{"compound": "cubic Y2O3", "space_group": "Ia-3", "system": "Zn on Y's site", "method": "PBE0", "metastable transition level above valence band (-1/-2) [eV]": 5.94}
{"compound": "β-trisilicon tetranitride", "system": "O_i-C_N associate", "method": "HSE06", "metastable transition level above valence band (-1/-2) [eV]": 4.93, "metastable transition level below conduction band (-1/-2) [eV]": 0.85}